Simulation summary

With DFT-PBEsol, we obtain for CuCr$_{2}$Zr$_{3}$ in Cmmm, orthorhombic (remark: another spin order may be lower) a total spin moment of 2.44 μB per formula unit. Calculations on FeYO$_{3}$ in P6$_{3}$cm, hexagonal with DFT-r2SCAN yield a total spin moment of 0.00 μB per formula unit. With r2SCAN+rVV10, we obtain for NaBa3In in Cmcm a total spin moment of 0.00 μB per formula unit. Calculations on Ta$_{4}$SbS in P4mm, tetragonal with DFT-r2SCAN yield a total spin moment of 0.00 μB per formula unit.